First-principles data

formula, functional, remark, mass density (ρ) [g/cm^3], elastic modulus [GPa], ⟨CN_cation⟩, avg. bond length [angstrom], ΔE_f [eV per atom]
"non-crystalline SiCaON (26.1 at.% Si, 14.1 at.% Ca, 46.6 at.% O and 13.2 at.% N)", r2SCAN+rVV10, a learned potential made the glass, 2.817, 93.880, 4.775, 2.009, -2.704